DFT (r2SCAN) gives Y2ScPt2In3 (Amm2, orthorhombic) an average Bader volume per Y atom of 15.3 Å3, an average Bader volume per Sc atom of 11.6 Å3, an average Bader volume per Pt atom of 27.6 Å3 and an average Bader volume per In atom of 27.0 Å3.
r2SCAN+U predicts that the Ba3NiO4 (10-14) surface (R-3, rhombohedral) has an E_surf of 0.7 J/m^2.
DFT (r2SCAN) predicts that W2TiSi2C5 (R3m, rhombohedral) has a lowest zone-center optical phonon frequency (negative if imaginary) of 51.37 1/cm.
DFT (r2SCAN) gives MgIr2O6 (P42/mnm, tetragonal) a largest on-site spin moment (sphere-integrated) of 0.38 μ_B.